DFT results

r2SCAN run on MnPdAs (Pnma, #62) finished: E_hull = 30 meV atom⁻¹, cohesive energy (E_coh) = 3.83 eV atom⁻¹, DOS(EF) = 0.25 per eV per atom, band-structure Sommerfeld coefficient γ_band = 1.80 mJ/(mol K²), ρ = 8.16 g/cc
r²SCAN+rVV10 run on Sr₃Si₂As₄ (C2/c, #15) finished: isochoric heat capacity CV at T = 50 K = 73.8 J/(mol K), isochoric heat capacity CV at T = 100 K = 143.1 J/(mol K), isochoric heat capacity CV at T = 200 K = 192.6 J/(mol K), isochoric heat capacity CV at T = 298 K = 207.9 J/(mol K), isochoric heat capacity CV at T = 600 K = 219.6 J/(mol K), isochoric heat capacity CV at T = 1000 K = 223.2 J/(mol K)
ab initio molecular dynamics (r²SCAN, at a learned potential's melting point) run on CaPtGa2 (Cmcm) finished: melting enthalpy ΔHm from first-principles molecular dynamics = 77.2 kJ/mol, ΔV_fus/V_solid = 7.3 %, solid-phase volume Vs at the calculated Tm (AIMD) = 20.40 Å³ per atom, melt density from ab initio molecular dynamics at the calculated melting temperature = 7.11 g/cc, average atomic diffusion coefficient in the melt at the calculated melting point (AIMD) = 0.7 10⁻⁵ cm²/s, N(EF) of the liquid at the calculated Tm (AIMD) = 0.42 per eV and atom
PBEsol+DMFT run on Sc₃Co₂Ni (P4/mmm, #123) finished: electronic specific heat coefficient Cel/T = 17.208 mJ/(mol K²)
r2SCAN run on Na₄Sn₂Si₃O₁₂ (R3̄c, #167) finished: isochoric heat capacity CV at T = 50 K = 69 J/(mol K), isochoric heat capacity CV at T = 100 K = 174 J/(mol K), isochoric heat capacity CV at T = 200 K = 307 J/(mol K), isochoric heat capacity CV at T = 298 K = 378 J/(mol K), isochoric heat capacity CV at T = 600 K = 470 J/(mol K), isochoric heat capacity CV at T = 1000 K = 502 J/(mol K)
r2SCAN run on Ca2BiZnO5 (Cmc21) finished: phonon entropy Sph(50 K) = 16.2 J/(mol K), phonon entropy Sph(100 K) = 57.6 J/(mol K), phonon entropy Sph(200 K) = 144.9 J/(mol K), phonon entropy Sph(298 K) = 216.0 J/(mol K), phonon entropy Sph(600 K) = 359.1 J/(mol K), phonon entropy Sph(1000 K) = 470.7 J/(mol K)
PBEsol+DMFT run on CoNiTe₂O₂ (P4mm, #99), -2.4% biaxial strain in the (001) plane finished: electronic specific heat coefficient Cel/T = 21.372 mJ/(mol K²)
r2SCAN run on Ni₅InP (P4/mmm, #123) finished: E_hull = 0.0 meV atom⁻¹, cohesive energy (E_coh) = 4.48 eV atom⁻¹, DOS(EF) = 0.20 per eV per atom, band-structure Sommerfeld coefficient γ_band = 3.29 mJ/(mol K²), ρ = 8.59 g/cc